[HSE06 + spin-orbit coupling] BaZnO₂ in Cmcm, free carriers (electrons): peak relaxation-time-normalized power factor at 600 K with S at least 100 μV K⁻¹ in absolute value = 6.8 ×10¹⁰ W/(m K² s), peak relaxation-time-normalized power factor at 900 K with S at least 100 μV K⁻¹ in absolute value = 14 ×10¹⁰ W/(m K² s)
[r2SCAN] Ba₄RuRe₂O₁₂ in R3̄m: 2p-projected electron count per O site in the occupied bands = 4.9, centre of gravity of the occupied O 2p states with respect to the top of the valence band = -4.30 eV
[HSE06] Ca₂LaTaO₆ in Pc: lattice thermal conductivity along the a axis at 300 K from the Boltzmann transport equation with HSE06 = 1.63 W/(m K), lattice contribution to the thermal conductivity along b at 300 K (Boltzmann transport, HSE06 hybrid functional) = 1.57 W/(m K), phonon thermal conductivity along c at 300 K from Boltzmann transport calculations with the HSE06 hybrid functional = 1.65 W/(m K), phonon mean free path at which the normalized cumulative κL reaches 0.5 (BTE with HSE06, T = 300 K) = 19.7 nm, orientation-averaged phonon thermal conductivity at 300 K excluding phonon-isotope scattering (BTE with the HSE06 hybrid functional) = 1.62 W/(m K), relative weight of the four-phonon channel in the scattering of phonons that carry heat, from HSE06-based Boltzmann transport at 300 K = 22.0 %
[r2SCAN] Sc₄CoNi₂Pd in R3̄m: N(EF) = 0.49 per eV per atom
[r²SCAN+U] BiCu₂RuO₆ in C2/c: opposite-spin valence band edge below the VBM = 0.55 eV, CBM offset between the two spin channels = 0.00 eV
[HSE06] Ag₃InHfTe₄ in P4̄3m: calculated direct band gap = 2.07 eV, calculated E_gap with SO coupling = 2.04 eV, calculated smallest direct gap including spin–orbit coupling (SOC) = 2.04 eV
[r2SCAN] SrAuSi₃(001) surface in I4mm, Sr termination above Si: WF = 2.1 eV
[r²SCAN+rVV10 shifted to the HSE06 gap] EuYbH₂I₂ in P4mm: n(E ⊥ c) at 589 nm = 2.32, refractive index nc at 589 nm = 2.25
[r2SCAN] Ni₂IrPd in R3̄m: mean Bader atomic volume of nickel = 10.7 Å³, mean Bader atomic volume of iridium = 15.2 Å³, mean Bader atomic volume of palladium = 14.8 Å³
[r2SCAN] Sr₂PtScO₆ in C2/m: magnetic moment per atom = 0.1 μB/atom
[r²SCAN + spin-orbit coupling] BiS₂ in P2₁ (remark: The undoped crystal's own electrons and holes change the coefficient by 10 μV/K or more up to 10¹⁸ per cm³ at 600 K and up to 10¹⁹ at 900 K, and the second set's often at heavier doping and lower temperature too. Those values, of which some even have their sign reversed, hang on the gap, and on giving electrons and holes the same relaxation time. r2SCAN usually makes a gap too narrow. HSE06 gives these bands a gap of 0.96 eV): largest principal value of the undoped σ/τ tensor at 600 K = 0.010 ×10¹⁸ per Ω m s, largest principal value of the undoped σ/τ tensor at 900 K = 0.19 ×10¹⁸ per Ω m s, second-largest principal value of intrinsic σ/τ at 600 K = 0.0096 ×10¹⁸ per Ω m s, second-largest principal value of intrinsic σ/τ at 900 K = 0.17 ×10¹⁸ per Ω m s, σ3/τ (undoped, 600 K) = 0.0049 ×10¹⁸ per Ω m s, σ3/τ (undoped, 900 K) = 0.079 ×10¹⁸ per Ω m s
[PET-OMat-S (machine-learned potential)] Hf4Co2NiPt in Pmm2: bulk elastic modulus = 160 GPa
[HSE06 + spin-orbit coupling] SrZnF4 in I41/a, electrons: (S²σ/τ)_max at T = 300 K = 3.1 ×10¹⁰ W/(m K² s), (S²σ/τ)_max at T = 600 K = 8.6 ×10¹⁰ W/(m K² s), (S²σ/τ)_max at T = 900 K = 16 ×10¹⁰ W/(m K² s)
[r²SCAN+rVV10] GdSeBr in Pmmn: electron effective mass along b = 3.9 m_e, electron effective mass along a = 4.2 m_e, me* along c = 20 m_e
[r²SCAN+U] LiCrMo2O8 in P-1, neutral Cr vacancy: change in total supercell magnetisation on introducing a vacancy = 4 μB
[HISS] Pd2Cu13 in P-1, -1.5% biaxial strain in the (001) plane: calculated electronic band gap = 0.0 eV
[r²SCAN+rVV10] Cs₂NaCmCl₆ in Fm3̄m: opposite-spin valence band edge below the VBM = 0.54 eV, CBM offset between the two spin channels = 1.04 eV
[r²SCAN+rVV10 and r²SCAN] SnSe in P2₁/m: wavenumber of the most intense infrared band = 78 cm⁻¹, IIR of the strongest band = 452 km/mol, sum of IR intensities = 1024 km/mol, largest ωLO among the polar modes = 184 cm⁻¹
[r2SCAN] Mg₂NiZn₂ in C2/c: mean Bader atomic volume of magnesium = 6.4 Å³, mean Bader atomic volume of nickel = 22.9 Å³, mean Bader atomic volume of zinc = 21.6 Å³
[r²SCAN+rVV10 with HSE06 band edges] Pm-3m TbHg(110) on R-3c GaF3(01-12) (remark: this method failed a lab check: a barrier's change between two metals on one substrate; 4f levels left out): Schottky barrier Φn = 1.86 eV, Schottky barrier Φp = 5.91 eV
[r2SCAN] ordered TiGa₀.₅Al₁.₅ in Cmmm: Im ε_inter at ħω = 3 eV = 13, Im ε_inter at ħω = 5 eV = 18
[r²SCAN with HSE06 band edges] MgGa2O4 in P4122, interstitial O (remark: further charges may be stable): zero-phonon line for electron capture in charge state +1 = 3.30 eV, reorganization energy for electron capture by the q = +1 defect = 1.44 eV, average phonon energy for electron capture in charge state +1 = 75 meV, lower bound on the Huang–Rhys factor S for electron capture in charge state +1 = 19.4, classical NMP barrier (e⁻ capture, initial charge state +1) = 0.59 eV, emission maximum assuming radiative electron capture by a center of charge +1 = 1.85 eV
[r2SCAN] CuV2O6 in P-1, -1% uniaxial strain along [001]: magnetic moment per atom = 0.1 μB/atom
[r2SCAN] ordered Hg₀.₂Zn₀.₈Te in R3m: CBM effective mass = 0.08 m_e